Computed values

Ag2GeIn2Se6 in Cc by hybrid DFT (HSE06) → theoretical direct band gap 1.48 eV [experiment: optical gap = 1.55 eV (single crystal, 300 K, at fixed absorption level 300 cm-1, optical transmission)]
FrO8Ru2 in R-3m by hybrid DFT (HSE06) → maximum absolute local magnetic moment on Ru (atomic-sphere integration) 0.20 Bohr magnetons
C10H10B2N4 in P2_1/m by r²SCAN + spin-orbit coupling → spin splitting of the valence band 0.00 meV, valence-band spin-splitting coefficient α 0.00 eV Å, spin splitting of the conduction band 0.00 meV, spin-splitting parameter α of the conduction band 0.00 eV Å
(112) scheelite-type AgO4Tc surface in I4_1/a, terminated by O over O, O and O, from the bulk band edges by hybrid DFT (HSE06) → conduction band minimum below the vacuum level 5.41 eV
La2AlGe2 in C2/m by DFT (r2SCAN) → dip position in the reflection spectrum 400 nm, minimum reflectance of the dip 46 %
CuEuGa3 in I4mm by DFT (r2SCAN) → imaginary part of the interband dielectric function at 3 eV 13, imaginary part of the interband dielectric function at 5 eV 6.7
orthorhombic O5TiY2 by DFT (r2SCAN) → effective longitudinal optical phonon frequency 76 meV
CaO7P2Pd in Imma, T = 600 K by DFT (r2SCAN) → ω at 50% κ_ph accumulation (100 nm grains) 75 cm-1, ω at 90% κ_ph accumulation (100 nm grains) 293 cm-1
As4Be2SiSn in I-4, Be-on-Si antisite defect (Be_Si) by r²SCAN with HSE06 band edges (remark: further charges may be stable) → number of singly occupied orbitals in the -1 charge state 1, number of singly occupied orbitals in the -2 charge state 0.00
BaCaMnS3 in Pnma by DFT (r2SCAN) → n(Ba 5p) per atom summed over filled states 6.0, occupied Ba 5p band centre relative to the VBM -12.55 eV, n(Mn 3d) per atom summed over filled states 5.4, occupied Mn 3d band centre relative to the VBM -2.38 eV, n(S 3p) per atom summed over filled states 5.3, occupied S 3p band centre relative to the VBM -2.35 eV
C7ClF4N in Pca2_1 by hybrid DFT (HSE06) → theoretical VBM–CBM gap 4.47 eV
BBa4Mn3O10 in Amm2 by r²SCAN+U → root-mean-square displacement of barium atoms along a at 298 K 0.072 Å, rms displacement of Ba along the b axis at 298 K 0.077 Å, u_rms of Ba along c at 298 K 0.075 Å, root-mean-square displacement of manganese atoms along a at 298 K 0.056 Å, rms displacement of Mn along the b axis at 298 K 0.066 Å, u_rms of Mn along c at 298 K 0.063 Å
YNbN2 in P63/mmc, at 600 K by DFT (r2SCAN) → 3rd-order/2nd-order force ratio in percent for thermal displacements with classical statistics 14, percentage share of four-phonon interactions in the scattering of heat-conducting phonons 17, coherence contribution to lattice thermal conductivity in percent 0.00
SrCaMgAsP in Cmc21, at 600 K by r²SCAN+rVV10 → median heat-carrier MFP 16 nm, median heat-carrier speed 2.7 km/s, median phonon scattering time for heat-carrying modes 5.4 ps
HfRe2 in P6_3/mmc by DFT (r2SCAN) → V_zz(Hf) -1.96 ×10²¹ V/m², asymmetry parameter η of the Hf EFG tensor 0.00, unsigned quadrupole coupling constant (QCC) of Hf 160 MHz, highest-frequency Hf NQR line 34.2 MHz
Tl3Pm2AcTe6 in C2/m by r²SCAN+rVV10 (remark: 4f levels left out) → distance to the convex hull 13 meV per atom, mass per unit volume 7.12 g/cm³, formation energy with SOC -1.233 eV atom⁻¹